1. triclinic ClHgSe (P$\bar{1}$, #2): r2SCAN+rVV10 electron mass (at 6° from a) 0.19 m_e, electron mass (at 13° from [01−1]) 0.28 m_e, electron mass (at 27° from [1−1−1]) 0.44 m_e
2. tetragonal CdS$_{2}$Zn (I$\bar{4}$2d, #122): r2SCAN electronic permittivity 5.49, ionic permittivity 3.48, refractive index 2.34, birefringence 0.020, reflectance below the gap 0.161, electronic polarisability 12.7 Å³ per formula unit
3. monoclinic F$_{5}$SrV (P2$_{1}$/c, #14): r2SCAN+U bulk modulus 65 GPa
4. Zn2Ti3O8 (P4332), (100) surface, ending in Zn over TiO4, from the bulk band edges: HSE06 surface ionization energy 8.01 eV
5. monoclinic F$_{5}$KLiY (P2$_{1}$/c, #14), H in an interstitial position, in the growth that favours it most: r2SCAN with HSE06 band edges formation energy with Fermi level in mid gap 1.28 eV
6. rhombohedral B$_{2}$MgO$_{6}$Zr (R$\bar{3}$, #148): r2SCAN mean electron mass 3.00 m_e
7. tetragonal Mg$_{4}$NiRh$_{5}$ (P4/mmm, #123): r2SCAN + spin-orbit coupling spin magnetisation 0.18 T
8. monoclinic InMg$_{2}$Ni$_{2}$ (C2/c, #15): r2SCAN states at the Fermi level 0.34 per eV per atom
9. AlPt2In (Pmm2): BLYP volume 20.1 Å³/atom
10. monoclinic CoMnSe$_{4}$ (P2/m, #10): r2SCAN+rVV10 nearest neighbours (Co–Se) 2.37 Å, nearest neighbours (Mn–Se) 2.46 Å
11. NbS2 (P-6m2), sheet, 1 layer: rVV10 cleavage energy 0.46 J/m2
12. rhombohedral Hf$_{2}$Mn$_{3}$Ta (R$\bar{3}$m, #166): SCAN net moment 0.70 μB/atom
13. Ga2SiSe (I-42d): HSE06 + spin-orbit coupling undoped Seebeck coefficient (a, 900 K) -334 μV/K, undoped Seebeck coefficient (c, 900 K) -424 μV/K
14. rhombohedral Au$_{4}$Ga$_{2}$Zr (R$\bar{3}$m, #166): r2SCAN electrons per atom (filled shells, Zr 4d) 3.0, band centre from the Fermi level (filled shells, Zr 4d) -2.64 eV, electrons per atom (filled shells, Au 5d) 9.6, band centre from the Fermi level (filled shells, Au 5d) -4.96 eV, electrons per atom (filled shells, Ga 4s) 1.3, band centre from the Fermi level (filled shells, Ga 4s) -7.12 eV
15. rhombohedral Ca$_{3}$LiO$_{6}$Ru (R$\bar{3}$c, #167): r2SCAN nearest neighbours (Ru–O) 1.95 Å, nearest neighbours (Li–O) 2.21 Å, nearest neighbours (Ca–O) 2.32 Å
16. tetragonal ordered Mg$_{0.25}$Cd$_{0.5}$Zn$_{0.25}$Se (I$\bar{4}$, #82), N at the Se position, in the growth that favours it most: r2SCAN+rVV10 with HSE06 band edges formation energy with Fermi level at valence band top (charge +1) 3.09 eV, formation energy with Fermi level at valence band top (charge 0) 3.18 eV, formation energy with Fermi level at valence band top (charge -1) 3.54 eV
17. La2YScO6 (R3): HSE06+BSE (remark: doubtful) binding energy of the lowest direct exciton 0.636 eV, energy of the lowest bright exciton 5.186 eV, refractive index at 589 nm with excitons 2.125
18. tetragonal ScSiY (I4/mmm, #139), (1 0 0)-oriented surface, 4.2 Å film: r2SCAN mean distance to the nearest neighbour 2.752 Å, distance between the film's outermost nuclei 3.021 Å, shortest distance between two atoms 2.673 Å
19. monoclinic C$_{14}$H$_{19}$BO$_{4}$ (P2$_{1}$, #4): r2SCAN + spin-orbit coupling valence spin splitting 1 meV, conduction spin splitting 0.00 meV
20. Fm-3m Xe(100) on P4/nmm AcOBr(001): r2SCAN+rVV10 work of separation 0.220 J/m², shortest distance across 4.09 Å, interface dipole -0.484 eV
21. monoclinic Br$_{5}$La$_{2}$ (P2$_{1}$/m, #11), at 600 K: r2SCAN+rVV10 frequency below which heat is carried in 100 nm grains (50%) 34 cm-1, frequency below which heat is carried in 100 nm grains (90%) 92 cm-1
22. monoclinic C$_{7}$H$_{6}$ClFO$_{3}$S (P2$_{1}$/c, #14): r2SCAN+rVV10 energy above hull 292 meV/atom, cohesive energy 4.74 eV/atom, density 1.77 g/cm³
23. rhombohedral FeNb$_{3}$O$_{24}$P$_{6}$ (R3, #146): r2SCAN+U other spins edge below the valence band top 0.01 eV, other spins edge above the conduction band bottom 0.16 eV
24. monoclinic Ag$_{4}$Ni$_{2}$O$_{9}$Te$_{2}$ (Cm, #8): r2SCAN+U shear modulus 21 GPa, Young's modulus 56 GPa
25. hexagonal Ag$_{3}$BaGa$_{2}$ (P6/mmm, #191): r2SCAN states at the Fermi level per eV per atom of its element (Ba 5d) 1.36, states at the Fermi level per eV per atom of its element (Ag 4d) 0.067, states at the Fermi level per eV per atom of its element (Ga 4s) 0.10, states at the Fermi level per eV per atom of its element (Ga 4p) 0.58
26. Cs2PoBr6 (Fm-3m): r2SCAN+rVV10 electron density of states mass 1.1 m_e, effective density of conduction states at 300 K 3e+19 per cm³, distance to the next conduction band 1.01 eV, hole mass 2.1 m_e, hole density of states mass 7.4 m_e, effective density of valence states at 300 K 5.1e+20 per cm³
27. tetragonal MnF$_{2}$(100) deposited on tetragonal InGaP$_{2}$(100) [zincblende (110)]: r2SCAN+rVV10 work of separation 0.55 J/m², shortest distance across 1.90 Å, interface dipole 0.79 eV
28. tetragonal CoPt$_{8}$ (I4/mmm, #139), at 10 GPa: HSE06 volume 14.4 Å³/atom
29. rhombohedral Au$_{4}$Sc$_{2}$SnZn (R$\bar{3}$m, #166): r2SCAN field gradient Vzz (Sc) 0.58 ×10²¹ V/m², field gradient's asymmetry (Sc) 0.00, quadrupole coupling size (Sc) 3.10 MHz, highest NQR line (Sc) 0.663 MHz, field gradient Vzz (Zn) -1.36 ×10²¹ V/m², field gradient's asymmetry (Zn) 0.00
30. monoclinic Ca$_{4}$F$_{2}$O$_{7}$Si$_{2}$ (P2$_{1}$/c, #14): r2SCAN isochoric specific heat at 298 K 0.756 J/(g K)
31. triclinic Be$_{2}$Br$_{6}$HgRb$_{2}$ (P$\bar{1}$, #2): r2SCAN+rVV10 electron mass (at 6° from b) 1.1 m_e, electron mass (at 27° from [1−11]) 2.6 m_e, electron mass (at 16° from the normal to the ab plane) 5.7 m_e
32. LaMgCuP2 (P3m1): r2SCAN mean longitudinal polar phonon 34 meV